vdW-DF-C09 gives the (100) surface plane of LaIrAuGa2 (P4/nmm) (4.3 Å film) a theoretical E_gap of 0.0 eV. r²SCAN gives ScIr2Si (Cmcm) a L* (CIELAB colour) of 75, an a* value of -4, a CIELAB yellow-blue coordinate b* of -2 and a chroma C* of 4.